r2SCAN meta-GGA gives MgLu2O4 (Cmce) a mean electron mass of 0.38 m_e. r2SCAN meta-GGA predicts that Pa2ZnAcN5 (I4/mcm, tetragonal) has a mean electron mass of 0.94 m_e. r²SCAN+rVV10 predicts that GaBa2Se4 (P21/c, monoclinic) has a mean electron mass of 0.72 m_e. r²SCAN+rVV10 predicts that C13H18BrNO2S (P-1, triclinic) has a mean electron mass of 5.90 m_e.